Simulation summary

## Hf<sub>3</sub>MnRuAlO (space group F-43m), double counting: fixed, bands: pbesol, kelvin: 600
PBEsol+DMFT at 600 K with a fixed double counting, paramagnetic results
paramagnet's gap by DMFT: 0.0 eV
mass enhancement by DMFT: 2.18
electronic heat capacity coefficient γ by DMFT, per formula unit: 36.1 mJ/(mol K²)
lasting local moment by DMFT: 1.79 μB
instantaneous local moment by DMFT: 2.64 μB

## FeSi-type manganese silicide
r²SCAN+DMFT at 600 K with a fixed double counting, paramagnetic results
paramagnet's gap by DMFT: 0.0 eV
largest instantaneous local moment along one axis by DMFT: 1.94 μB
paramagnet's largest lasting local moment along one axis by DMFT: 0.63 μB
lab value: band gap 0 eV (a metal, no gap)